| crystal | space group | theory | remark | result |
|---|---|---|---|---|
| MnAu | Pm-3m | DFT (PBEsol) | doubtful: the cell's symmetry or starting geometry may have kept it from a lower structure | conventional cell volume 30.88 Å³; number of formula units Z 1 |
| cubic perovskite barium ruthenate | Pm-3m, No. 221 | MS-B86bl | - | volume of the unit cell 65.86 Å³; number of atoms in the cell 5 |
| TiNb2RuN4 | Pmm2, No. 25 | mBEEF | - | cell volume V 85.89 Å³; number of formula units Z 1 |
| Al4PAs3 | Pmm2, No. 25 | GFN1-xTB (tight binding) | - | volume of the conventional unit cell 172.3 Å³; number of formula units Z 1; volume per atom 21.54 Å³ |
| γ-germanium nitride | Fd-3m, No. 227 | revPBE+D3(BJ) | - | conventional cell volume (56 atoms) 561.1 Å³ |
| Rb2KNaAu4Se2S2 | Imm2 | PBEsol+D3 | - | unit cell volume 638.2 Å³; number of atoms in the cell 24 |
| Sc4PtTe | Pnma, No. 62 | r2SCAN meta-GGA | - | unit cell volume 524.6 Å³; number of formula units Z 4 |
| In2Hf2O7 | C2/m, No. 12 | DFT (PBE) | - | cell volume (Z = 2) 341.6 Å³ |
| MnCu7 | Fm-3m | r2SCAN meta-GGA | - | unit-cell volume (32 atoms) 380.8 Å³ |
| Bi4Se3STe2 | Pm, No. 6 | HSE06+D3(BJ) | - | cell volume 285.1 Å³; number of atoms in the cell 10 |
| U2SbAs3 | P-4m2 | r2SCAN meta-GGA | - | conventional cell volume (6 atoms) 140.7 Å³; volume per atom 23.45 Å³ |
| Hg2SSe | P3m1, No. 156 | PET-OMat-S (machine-learned potential) | - | unit cell volume 115.6 Å³; number of atoms in the cell 4 |
| ScInSe2 | R-3m, No. 166 | r²SCAN50 | - | volume of the conventional unit cell (hexagonal axes) 307.8 Å³; number of atoms in the cell 12 |
| scandium aluminate | R32, No. 155 | MACE-MPA-0 (machine-learned potential) | - | volume of the unit cell (hexagonal axes) 309.8 Å³; number of atoms in the cell 30; volume per atom 10.33 Å³ |
| Sr3Al2O5Cl2 | I4/mmm, No. 139 | r²SCAN+rVV10 | - | volume of the unit cell 347.3 Å³; number of formula units Z 2 |
| Ga5N3Sb2 | R3m, No. 160 | PET-OMat-S (machine-learned potential) | - | unit cell volume (hexagonal axes, 30 atoms) 526.3 Å³ |
| La2Zn3Cd5 | C2, No. 5 | DFT (PBEsol) | - | volume of the conventional unit cell 451.2 Å³; number of atoms in the cell 20 |
| CdSnO2 | P4/nmm | PET-OMat-S (machine-learned potential) | - | unit cell volume 166.4 Å³; number of formula units Z 2; volume per atom 20.80 Å³ |
| NbSi3C2Ge2 | P3m1, No. 156 | PET-OMat-S (machine-learned potential) | - | unit cell volume 237.4 Å³; number of formula units Z 2 |
| Hg5SnSe5Te | Pmm2, No. 25 | GAM | - | volume of the conventional unit cell 423.2 Å³; number of formula units Z 1; volume per atom 35.26 Å³ |
| MgSc2Ru | P4/mmm | DFT-LDA | - | cell volume V 76.16 Å³; number of atoms in the cell 4 |
| C7H8Te | P21 | rVV10 | - | unit cell volume (32 atoms) 357.3 Å³ |
| SrLaCoFeO6 | P21/m | r²SCAN+U | - | unit cell volume (20 atoms) 228.4 Å³ |
| Li2Br3 | R-3c, No. 167 | DFT (PBE) | - | cell volume (hexagonal axes, Z = 6) 729.4 Å³ |
| perovskite-type rubidium niobate | Amm2, No. 38 | PW91 | - | cell volume V (10 atoms) 143.5 Å³ |
| 2H-silicon carbide | - | MEAM (force field) | - | cell volume V 41.40 Å³; number of atoms in the cell 4 |
| La2PtAgGe2 | P-6m2, No. 187 | DFT (PBEsol) | - | cell volume (6 atoms) 134.0 Å³; volume per atom 22.34 Å³ |
| GeSi7C8 | P63mc | HSE06+D3 | - | volume of the conventional unit cell 327.7 Å³; number of formula units Z 2 |
| Na3NbSe4 | Cmc2_1, No. 36 | DFT (PBE) | - | unit cell volume 860.5 Å³; number of atoms in the cell 32 |
| ScFeO3 | R3m, No. 160 | DFT (PBEsol) | - | unit-cell volume (hexagonal axes) 160.0 Å³; number of formula units Z 3; volume per atom 10.66 Å³ |
| ZrSn2S6 | C2/m | MACE-MPA-0+D3(BJ) (machine-learned potential) | - | unit cell volume (18 atoms) 398.8 Å³ |
| AuBi | P6_3/mmc, No. 194 | r2SCAN meta-GGA | - | unit cell volume 102.6 Å³; number of formula units Z 2 |